Crystal & Symmetry & Method & Total spin moment per formula unit [μB] \\
\hline
tetragonal BeIr2ThB & I4mm & r2SCAN meta-GGA & 0.00 \\
CaLaAl2 & P21/m & r2SCAN meta-GGA & 0.00 \\
cubic Na4SiTe4 & P-43m & SCAN & 0.00 \\
orthorhombic ZrHfS4 & Imma & r²SCAN+rVV10 & 0.00 \\